Computed values

PET-OMAD-S (machine-learned potential) run on hexagonal InAlO3 [P63/mmc, hexagonal] finished: elastic constant C44 = 111.7 GPa, VRH Poisson's ratio = 0.296, longitudinal sound speed in the polycrystalline material = 7.367 km s⁻¹, transverse sound velocity vt of the polycrystalline aggregate = 3.965 km s⁻¹, θD^el = 593.7 K
PBEsol run on tetragonal Pb3HgTe4 [P4/mmm, tetragonal] finished: elastic constant C44 = 9.16 GPa, VRH Poisson's ratio = 0.324, longitudinal sound speed in the polycrystalline material = 2.844 km s⁻¹, transverse sound velocity vt of the polycrystalline aggregate = 1.450 km s⁻¹, θD^el = 152.5 K
PET-OMat-S (machine-learned potential) run on tetragonal ordered Mg3Al0.5Ga0.5 [P4/mmm, tetragonal] finished: elastic constant C44 = 21.88 GPa, VRH Poisson's ratio = 0.272, longitudinal sound speed in the polycrystalline material = 4.920 km s⁻¹, transverse sound velocity vt of the polycrystalline aggregate = 2.753 km s⁻¹, θD^el = 331.9 K
r2SCAN run on Fe8B3C [P422] (remark: doubtful) finished: elastic constant C44 = 121.6 GPa, VRH Poisson's ratio = 0.271, longitudinal sound speed in the polycrystalline material = 7.471 km s⁻¹, transverse sound velocity vt of the polycrystalline aggregate = 4.186 km s⁻¹, θD^el = 665.6 K
SevenNet-l3i5 (machine-learned potential) run on LaBiGa2O6 [R3] finished: elastic constant C44 = 57.66 GPa, VRH Poisson's ratio = 0.290, longitudinal sound speed in the polycrystalline material = 5.179 km s⁻¹, transverse sound velocity vt of the polycrystalline aggregate = 2.818 km s⁻¹, θD^el = 405.1 K
MACE-MPA-0 (machine-learned potential) run on tetragonal ZrCo2As2 [I4/mmm, tetragonal] finished: elastic constant C44 = 11.35 GPa, VRH Poisson's ratio = 0.424, longitudinal sound speed in the polycrystalline material = 4.575 km s⁻¹, transverse sound velocity vt of the polycrystalline aggregate = 1.666 km s⁻¹, θD^el = 228.9 K
PET-OMat-S (machine-learned potential) run on trigonal In7AlN4P4 [P3m1, trigonal] finished: elastic constant C44 = 29.28 GPa, VRH Poisson's ratio = 0.345, empirically predicted hardness HV = 4.100 GPa, longitudinal sound speed in the polycrystalline material = 4.706 km s⁻¹, transverse sound velocity vt of the polycrystalline aggregate = 2.287 km s⁻¹, θD^el = 280.9 K
PET-OMat-S (machine-learned potential) run on tetragonal SnGeSi4 [I-4m2, tetragonal] finished: elastic constant C44 = 56.10 GPa, VRH Poisson's ratio = 0.232, empirically predicted hardness HV = 6.881 GPa, longitudinal sound speed in the polycrystalline material = 6.003 km s⁻¹, transverse sound velocity vt of the polycrystalline aggregate = 3.545 km s⁻¹, θD^el = 410.1 K
PBEsol run on rhombohedral Hg2Cd3S3Te2 [R3m, rhombohedral] finished: elastic constant C44 = 12.09 GPa, VRH Poisson's ratio = 0.368, longitudinal sound speed in the polycrystalline material = 3.308 km s⁻¹, transverse sound velocity vt of the polycrystalline aggregate = 1.511 km s⁻¹, θD^el = 166.1 K
SevenNet-0 (machine-learned potential) run on trigonal MgLaNi2Bi2 [P-3m1, trigonal] (remark: doubtful: it relaxed to a cell whose proportions differ from the given one's by over 8%) finished: elastic constant C44 = 28.16 GPa, VRH Poisson's ratio = 0.358, longitudinal sound speed in the polycrystalline material = 3.300 km s⁻¹, transverse sound velocity vt of the polycrystalline aggregate = 1.550 km s⁻¹, θD^el = 183.4 K
SevenNet-l3i5 (machine-learned potential) run on tetragonal RbAuSe2 [P4/mbm, tetragonal] finished: elastic constant C44 = 5.71 GPa, largest normal-mode wavenumber at the simulation cell's Brillouin-zone center = 206.9 1/cm, VRH Poisson's ratio = 0.359, longitudinal sound speed in the polycrystalline material = 2.019 km s⁻¹, transverse sound velocity vt of the polycrystalline aggregate = 0.947 km s⁻¹, θD^el = 100.9 K
PET-OMat-S (machine-learned potential) run on LaPt5P [P4/mmm] finished: elastic constant C44 = 17.73 GPa, VRH Poisson's ratio = 0.398, longitudinal sound speed in the polycrystalline material = 3.680 km s⁻¹, transverse sound velocity vt of the polycrystalline aggregate = 1.516 km s⁻¹, θD^el = 196.5 K